Simulation summary

With DFT-PBEsol, we obtain for 2H-SiC (space group P63mc) (-2.4% uniaxial strain along [0001]) a lowest optical phonon frequency at Γ (imaginary shown as negative) of 251.9 cm-1, an average lattice thermal conductivity at room temperature of 563.3 W m⁻¹ K⁻¹, a phonon thermal conductivity perpendicular to the c-axis at room temperature of 586.8 W m⁻¹ K⁻¹, a κph ∥ c at room temperature of 516.2 W m⁻¹ K⁻¹ and an average κL at room temperature (isotopically pure) of 641.7 W m⁻¹ K⁻¹. Experiment gives unstrained SiC (6H, P63mc) a thermal conductivity of 4.9 W/(cm K) (298 K), a thermal conductivity of 4.9 W/(cm K) (in the basal plane, 298 K) and a thermal conductivity of 273 W/(m K) (single crystal, along c, 300 K, semi-insulating). With PBE+D3(BJ), we obtain for ordered Hg0.5Zn0.5S (space group No. 186) a lowest optical phonon frequency at Γ (imaginary shown as negative) of 23.08 cm-1. Calculations on D022 TiAl3 (space group I4/mmm) (+0.75% biaxial strain in the (001) plane) with EAM (force field) (remark: doubtful: it relaxed to a cell whose proportions differ from the given one's by over 8%) yield a lowest optical phonon frequency at Γ (imaginary shown as negative) of 226.2 cm-1. Calculations on TiNbC (space group No. 156) with PET-OMAD-S (machine-learned potential) yield a lowest optical phonon frequency at Γ (imaginary shown as negative) of 212.3 cm-1. With DFT-PBEsol, we obtain for an ultrathin sheet of molybdenum ditelluride (MoTe2) (in-plane strain: +3.6%, biaxial) a lowest optical phonon frequency at Γ (imaginary shown as negative) of 115.6 cm-1. Calculations on MgZn2O3 (space group No. 139) (under uniaxial strain of -1.5% in the [001] direction) with DFT-PBEsol yield a lowest optical phonon frequency at Γ (imaginary shown as negative) of 126.2 cm-1, an average lattice thermal conductivity at room temperature of 11.82 W m⁻¹ K⁻¹, a phonon thermal conductivity perpendicular to the c-axis at room temperature of 12.47 W m⁻¹ K⁻¹ and an average κL at room temperature (isotopically pure) of 11.97 W m⁻¹ K⁻¹. Calculations on LaYSc2O6 (space group No. 164) with MACE-MPA-0 (machine-learned potential) yield a lowest optical phonon frequency at Γ (imaginary shown as negative) of 81.03 cm-1. With DFT-r2SCAN, we obtain for ordered Mg0.75Zn0.25O (space group No. 221) (P = 15 GPa) a lowest optical phonon frequency at Γ (imaginary shown as negative) of 205.4 cm-1 and an average high-frequency dielectric constant of 3.347. With DFT-PBEsol, we obtain for marcasite-type iron diphosphide a lowest optical phonon frequency at Γ (imaginary shown as negative) of 208.3 cm-1, an average lattice thermal conductivity at room temperature of 78.61 W m⁻¹ K⁻¹ and an average κL at room temperature (isotopically pure) of 81.11 W m⁻¹ K⁻¹. Calculations on chalcopyrite copper gallium sulfide (starting from the I-42d structure) with DFT-PBE yield a lowest optical phonon frequency at Γ (imaginary shown as negative) of 76.57 cm-1. With DFT-PBE, we obtain for cubic potassium hexachlorohafnate a lowest optical phonon frequency at Γ (imaginary shown as negative) of -42.03 cm-1. Calculations on Hf2ZrC2N (space group No. 164) with SevenNet-l3i5 (machine-learned potential) yield a lowest optical phonon frequency at Γ (imaginary shown as negative) of 92.35 cm-1. With DFT-PBEsol, we obtain for ZrVB2 (space group No. 123) a lowest optical phonon frequency at Γ (imaginary shown as negative) of 202.8 cm-1, a basal-plane resistivity due to electron-phonon scattering at room temperature of 9.645 micro-ohm cm, a c-axis ρe-ph at room temperature of 9.671 micro-ohm cm, an electron-phonon mass enhancement parameter λ of 0.332 and a 300 K electron mean free path of 10.23 nm. With PET-OMat-S (machine-learned potential), we obtain for Sc2In3YN6 (space group Cm) a lowest optical phonon frequency at Γ (imaginary shown as negative) of 97.30 cm-1. Calculations on GeSnPCl (space group No. 160) with DFT-PBEsol yield a lowest optical phonon frequency at Γ (imaginary shown as negative) of 83.22 cm-1. Calculations on Al3PSb2 (space group No. 119) with DFT-PBEsol yield a lowest optical phonon frequency at Γ (imaginary shown as negative) of 58.97 cm-1, an average lattice thermal conductivity at room temperature of 23.08 W m⁻¹ K⁻¹, a phonon thermal conductivity perpendicular to the c-axis at room temperature of 26.09 W m⁻¹ K⁻¹ and an average κL at room temperature (isotopically pure) of 23.41 W m⁻¹ K⁻¹. With GFN1-xTB (tight binding), we obtain for ordered InP0.5As0.5 (space group No. 122) a lowest optical phonon frequency at Γ (imaginary shown as negative) of 32.15 cm-1. With DFT-PBEsol, we obtain for WMoCSi (space group No. 156) a lowest optical phonon frequency at Γ (imaginary shown as negative) of 169.0 cm-1, a basal-plane resistivity due to electron-phonon scattering at room temperature of 26.62 micro-ohm cm, a c-axis ρe-ph at room temperature of 13.77 micro-ohm cm, an electron-phonon mass enhancement parameter λ of 0.313 and a 300 K electron mean free path of 7.973 nm. With DFT-r2SCAN, we obtain for diamond cubic tin (under uniaxial strain of +2% in the [111] direction) a lowest optical phonon frequency at Γ (imaginary shown as negative) of 184.3 cm-1. Calculations on AgCuAl (space group No. 216) with DFT-PBEsol yield a lowest optical phonon frequency at Γ (imaginary shown as negative) of 174.1 cm-1, an electron-phonon mass enhancement parameter λ of 0.478 and a 300 K electron mean free path of 12.30 nm. Calculations on GaAlO3 (space group No. 160) (+1% isotropic strain within the (0001) plane) with rev-vdW-DF2 yield a lowest optical phonon frequency at Γ (imaginary shown as negative) of 132.4 cm-1. Calculations on ordered Zr0.5Hf0.5N (space group No. 187) with MACE-MPA-0 (machine-learned potential) yield a lowest optical phonon frequency at Γ (imaginary shown as negative) of 149.3 cm-1. With DFT-PBEsol, we obtain for TaMoN2 (space group No. 187) a lowest optical phonon frequency at Γ (imaginary shown as negative) of 117.7 cm-1. Calculations on SrSn2Sb2 (space group No. 164) with PET-MAD-S 1.6 (machine-learned potential) yield a lowest optical phonon frequency at Γ (imaginary shown as negative) of 47.74 cm-1. With MACE-MPA-0 (machine-learned potential), we obtain for antifluorite Mg2Sn (space group Fm-3m) (at 1 GPa) a lowest optical phonon frequency at Γ (imaginary shown as negative) of 197.1 cm-1. With DFT-r2SCAN, we obtain for AgCuIn (space group No. 216) a lowest optical phonon frequency at Γ (imaginary shown as negative) of 113.0 cm-1, an electron-phonon mass enhancement parameter λ of 0.391 and a 300 K electron mean free path of 15.50 nm. Calculations on 2H-SnS2 (space group P-3m1) (-0.5% biaxial strain in the (0001) plane) with PBE+D3(BJ) yield a lowest optical phonon frequency at Γ (imaginary shown as negative) of 203.6 cm-1. Calculations on hafnium silicate (HfSiO4) (space group No. 65) (+1.2% isotropic strain within the (100) plane) with DFT-PBE yield a lowest optical phonon frequency at Γ (imaginary shown as negative) of 143.9 cm-1, an average high-frequency dielectric constant of 4.309 and a long-wavelength refractive index n∞ averaged over polarisation directions of 2.076. In the lab, unstrained HfSiO4 (phase not stated) shows an electronic permittivity of 3.8. Calculations on PbSnSSe (space group No. 25) (shear strain of +1.5% between the [010] and [100] directions) with DFT-r2SCAN yield a lowest optical phonon frequency at Γ (imaginary shown as negative) of -37.00 cm-1. With vdW-DF2, we obtain for Pb2NH (space group No. 166) a lowest optical phonon frequency at Γ (imaginary shown as negative) of -241.2 cm-1. Calculations on ZrTi2NiSi4 (space group No. 6) with PET-OMat-S (machine-learned potential) yield a lowest optical phonon frequency at Γ (imaginary shown as negative) of 97.36 cm-1. With DFT-PBEsol, we obtain for Ta2VMoC2 (space group No. 156) a lowest optical phonon frequency at Γ (imaginary shown as negative) of 81.86 cm-1, a basal-plane resistivity due to electron-phonon scattering at room temperature of 21.40 micro-ohm cm, a c-axis ρe-ph at room temperature of 19.04 micro-ohm cm, an electron-phonon mass enhancement parameter λ of 0.338 and a 300 K electron mean free path of 8.140 nm.